Computed values

[r²SCAN] B2Be6O9 (C2): unit cell volume (Z = 4) = 467.2 Å³
[r²SCAN] Cd3Pd5 (Cmmm): unit cell volume (16 atoms) = 262.6 Å³
[GGA-PBE] CdMgO6Zn4 (P3m1): unit cell volume = 156.8 Å³, number of atoms in the cell = 12
[PET-OMat-S (machine-learned potential)] infinite-layer CuO2Sr (P4/mmm): unit cell volume (Z = 1) = 54.25 Å³
[HSE06] ZnB2O4 (C2): unit cell volume = 137.9 Å³, number of formula units Z = 2
[GGA-PBEsol] AlInSe2 (C2/c): unit cell volume = 400.3 Å³, number of formula units Z = 4, volume per atom = 25.02 Å³
[GGA-PBE] Cd4S3Te (Amm2): unit cell volume (16 atoms) = 455.3 Å³
[r2SCAN+U] Nb2O9V4 (P-3c1): unit cell volume (30 atoms) = 332.1 Å³